Simulation summary

Formula	Symmetry	Case	Functional	Remark	Result	expt.
rock-salt PbSe	Fm-3m	+3.6% uniaxial strain along [001], other dimensions held	HSE06	-	calculated band gap 0.81 eV	unstrained PbSe (halite, Fm-3m): band gap = 0.26 eV (298 K)
NiAl2	P-3m1	-	PBEsol	-	density of states within about 0.2 eV of the Fermi level 0.406 states/eV per atom; mean Fermi velocity 5.972 10⁵ m/s	-
A-type lanthanum oxide	-	biaxially strained by +1.2% in the (0001) plane	HSE06@PBE	-	calculated smallest direct gap 5.813 eV	La2O3 (C-form, Ia-3): optical gap = 5.6 eV (film, onset of strong absorption, UV absorption edge)
rock salt scandium monosulfide	-	-	LDA	-	density of states within about 0.2 eV of the Fermi level 0.492 states/eV per atom; mean Fermi velocity 7.652 10⁵ m/s; Drude plasma energy (mean over directions) 6.886 eV; resistivity times mean free path, ρλ (mean over directions) 8.353 10⁻¹⁶ Ω m²	-
TaW<sub>2</sub>Te<sub>6</sub>	Cm	-	rev-vdW-DF2	-	volume 25.6 Å³/atom	-
In2Ga4ScAlO12	P1	-	PBE	doubtful: it includes the strain energy of another functional's geometry	energy of mixing from InGa2AlO6 and InGa2ScO6 in the Cm structure 5.586 meV/atom	-
MnGa3O6	C2/m	-	r2SCAN	-	energy of formation -2.02 eV/atom	-
CaAl2Si2-type BaCd2As2	P-3m1	-	PBEsol	-	volume 26.7 Å³/atom	-